[r2SCAN+U] double perovskite Ba2MnWO6(111) surface [Fm-3m, #225], terminated by a half-occupied layer of Mn, with BaO3 beneath: filled surface states above valence top = 0.22 eV, empty surface states below conduction bottom = 0.72 eV, tensile surface stress averaged over directions = -0.1 N/m
[r²SCAN] scheelite-type ZrGeO4(001) surface, terminated by 2 O, with ZrGe beneath: filled surface states above valence top = 0.11 eV, tensile surface stress averaged over directions = 3.4 N/m
[r²SCAN] HoVO4 [I41/amd], (101) surface, ending in Ho over 2 O (remark: 4f levels left out): filled surface states above valence top = 0.23 eV, tensile surface stress averaged over directions = -0.2 N/m
[r²SCAN] Ba2SrIn2O6(103) surface [I4/mmm, #139], Ba-terminated, with O beneath: filled surface states above valence top = 0.21 eV, empty surface states below conduction bottom = 0.59 eV, tensile surface stress averaged over directions = 0.7 N/m